{"formula": "Hf3N", "sg": "R-3c", "xc": "DFT-r2SCAN", "cell volume V (hexagonal axes) [Å³]": 416.2, "number of formula units Z": 6, "volume per atom [Å³]": 17.34}